Zr4Ni3Pt (Pmm2)
functional: r²SCAN
electronic DOS at the Fermi energy: 0.48 per eV per atom

trigonal RuBaTeO6 (P312)
functional: r²SCAN and HSE06
high-frequency dielectric constant ε_∞: 3.89
ionic part of the relative permittivity: 6.64
index of refraction: 1.97
birefringence Δn: 0.327
electronic zero-frequency reflectivity R(0): 0.107
electronic part of the polarisability (α_el): 16.2 Å³ per formula unit

Ni2.25Cu0.75Pt (Pm-3m), random mixed crystal
functional: r²SCAN
mean magnitude of m_s(Ni) inside atomic spheres: 0.88 Bohr magnetons
mean magnitude of m_s(Pt) inside atomic spheres: 0.28 Bohr magnetons

Zr3S2Se4 (P-3m1)
functional: HSE06
remark: doubtful: it includes the strain energy of another functional's geometry
formation enthalpy: -1.61 eV per atom

Ba2LaTaO6 (C2/m)
functional: GW (G₀W₀@HSE06)
calculated band-gap energy: 5.53 eV

GaSb(110) [F-43m]/AgInSe2(110) [I-42d]
functional: r²SCAN+rVV10
ideal work of separation: 1.11 J m⁻²
d_min across the interface: 2.44 Å
interfacial dipole step Δ_dip: -0.31 eV

hexagonal Mg15Si (magnesium silicide) (P-6m2)
functional: r²SCAN
relative change in cell parameter a (%) for a relative volume change of 1%: 0.34
percent change in lattice parameter c per 1% change in volume: 0.32

V(110)/baddeleyite-structured ZrO2(111) stack
functional: r²SCAN+rVV10 with HSE06 band edges
n-type Schottky barrier height: 0.95 eV

amorphous Ge81W14Ga5 oxide
functional: r²SCAN with HSE06's shift
remark: a learned potential made the glass
calculated Tauc gap: 4.622 eV
index of refraction at 633 nm: 1.698

tetragonal Fe-Ni-Ga compound Fe2Ni9Ga (P4/mmm)
functional: r²SCAN
remark: metallic, and in good metals electrons carry most of the heat
Pugh's ductility index (B/G): 2.01
longitudinal elastic wave velocity (v_l): 6.20 km s⁻¹
speed of sound (transverse waves): 3.39 km s⁻¹
mean sound speed: 3.78 km s⁻¹
Debye temperature θ_D: 508 K
glass limit of κ_lat: 1.5 W/mK

Tm0.7Sc0.3O1.5/GaN insulator-semiconductor interface
functional: r²SCAN with hybrid band edges
remark: a learned potential made the glass; this method failed a lab check: barrier for electrons; 4f levels left out
CBO (Tm0.7Sc0.3O1.5 relative to GaN): 1.462 eV

In(TeO3)Cl (P21/c), electrons
functional: r²SCAN+SOC
peak thermoelectric power factor per relaxation time at 300 K: 13 ×10¹⁰ W/(m K² s)
peak thermoelectric power factor per relaxation time at 600 K: 30 ×10¹⁰ W/(m K² s)
peak thermoelectric power factor per relaxation time at 900 K: 41 ×10¹⁰ W/(m K² s)